First-principles data

At the DFT (PBEsol) level, V4SbSe8 (space group F-43m) shows a unit-cell volume of 1067 Å³, a number of atoms in the cell of 52 and a volume per atom of 20.52 Å³. According to r2SCAN meta-GGA, BNbO$_4$ (space group F-43m) has a unit-cell volume (Z = 4) of 438.5 Å³. According to MACE-MPA-0 (machine-learned potential), La5As3PSb (space group Cm) has a volume of the conventional unit cell (20 atoms) of 608.0 Å³. According to DFT (PBE), sodium monoxide (space group Fm-3m) has a unit cell volume of 175.1 Å³, a number of atoms in the cell of 12 and a volume per atom of 14.59 Å³. According to PBE+D3, magnesium cadmium telluride (MgCd$_2$Te$_3$) (space group I-4m2) has a conventional cell volume (12 atoms) of 408.0 Å³. According to r2SCAN+rVV10, thallium samarium sulfide (TlSmS$_2$) (space group R-3m) has a conventional cell volume (hexagonal axes, Z = 3) of 322.1 Å³. According to PET-OMat-S (machine-learned potential), cobalt nickel silicide (CoNiSi$_2$) (space group P2$_1$) has a unit cell volume (8 atoms) of 88.69 Å³ and a volume per atom of 11.09 Å³. According to MACE-MPA-0 (machine-learned potential), In$_5$GaAs$_2$N$_4$ (space group Cm) has a unit-cell volume of 450.6 Å³ and a number of formula units Z of 2. At the DFT (PBEsol) level, zirconium vanadium carbide (ZrVC) (space group C2/m) shows a cell volume (12 atoms) of 163.3 Å³. According to SCAN+rVV10, beta-Al2TiO5 (space group Cmcm) has a unit cell volume of 322.3 Å³ and a number of formula units Z of 4. According to DFT (PBEsol), SnZn$_4$S$_3$Se$_2$ (space group R3m) has a cell volume (hexagonal axes) of 679.7 Å³ and a number of formula units Z of 3. According to r2SCAN meta-GGA, intermetallic Mn$_2$CoPt$_4$ (space group P2/m) has a cell volume V (28 atoms) of 403.8 Å³. According to r2SCAN+U, Li$_4$MnGeO$_6$ (space group C2) has a unit cell volume (24 atoms) of 199.7 Å³. According to PET-OMat-S (machine-learned potential), magnesium zirconium telluride (MgZrTe$_2$) (space group P6$_3$/mmc) has a conventional cell volume of 202.4 Å³, a number of atoms in the cell of 8 and a volume per atom of 25.30 Å³. At the r2SCAN meta-GGA level, manganese niobium chloride (MnNbCl$_6$) (space group P-31c) shows a cell volume of 428.0 Å³, a number of formula units Z of 2 and a volume per atom of 26.75 Å³. According to r2SCAN+D3(BJ), zirconium(IV) selenide (space group P-6m2) has a cell volume of 309.0 Å³ and a number of atoms in the cell of 12. At the r2SCAN meta-GGA level, cubic perovskite rubidium lead trichloride (space group Pm-3m) shows a cell volume (Z = 1) of 180.7 Å³. According to r2SCAN meta-GGA, intermetallic V$_3$In$_2$Sn$_5$ (space group Pmc2$_1$) has a unit cell volume of 1778 Å³ and a number of atoms in the cell of 80. At the HSE06 hybrid DFT level, RuAgF6 (space group R-3) (remark: doubtful: the cell may not be fully relaxed) shows a volume of the conventional unit cell (hexagonal axes, 24 atoms) of 409.4 Å³ and a volume per atom of 17.06 Å³. According to HSE06 hybrid DFT, lithium lanthanum tantalum oxide (LiLa$_2$TaO$_6$) (space group R-3) has a unit cell volume (hexagonal axes) of 380.1 Å³, a number of atoms in the cell of 30 and a volume per atom of 12.67 Å³. According to PBE+D3(BJ), cadmium tin oxide (CdSnO$_2$) (space group P4mm) has a unit-cell volume of 68.33 Å³ and a number of formula units Z of 1. According to r2SCAN0, cesium neodymium sulfide (CsNdS$_2$) (space group R-3m) has a volume of the conventional unit cell (hexagonal axes) of 373.5 Å³ and a number of atoms in the cell of 12. At the r2SCAN meta-GGA level, Cs2LiLuI6 (space group Fm-3m) shows a cell volume of 1698 Å³ and a number of formula units Z of 4. At the SevenNet-0 (machine-learned potential) level, intermetallic RuCu$_2$Al (space group F-43m) shows a volume of the unit cell (Z = 4) of 205.4 Å³. According to r2SCAN+U, inverse spinel copper(II) gallate (space group Imma) has a unit cell volume of 285.6 Å³ and a number of atoms in the cell of 28. According to HSE06 hybrid DFT, K$_2$Be(SO$_4$)$_2$ (space group C2) has a conventional cell volume of 383.2 Å³, a number of atoms in the cell of 26 and a volume per atom of 14.74 Å³. According to DFT (PBEsol), ferroelectric orthorhombic hafnium(IV) oxide has a volume of the conventional unit cell of 132.6 Å³, a number of formula units Z of 4 and a volume per atom of 11.05 Å³. According to HSE12, Sc6Co4NiPd (space group I4/mmm) has a unit cell volume of 404.4 Å³ and a number of formula units Z of 2. At the rVV10 level, 2H-tungsten(IV) selenide shows a unit-cell volume of 128.2 Å³, a number of atoms in the cell of 6 and a volume per atom of 21.37 Å³. According to PET-OMat-S (machine-learned potential), NaPS$_3$ (space group C2/m) has a cell volume V of 502.5 Å³ and a number of formula units Z of 4. According to DFT (PBEsol), potassium scandium tin oxide (KScSn$_2$O$_6$) (space group Amm2) has a unit-cell volume of 266.2 Å³, a number of formula units Z of 2 and a volume per atom of 13.31 Å³. At the PET-MAD-S 1.6 (machine-learned potential) level, HfMo$_4$CN$_4$ (space group Imm2) shows a conventional cell volume of 215.0 Å³, a number of atoms in the cell of 20 and a volume per atom of 10.75 Å³.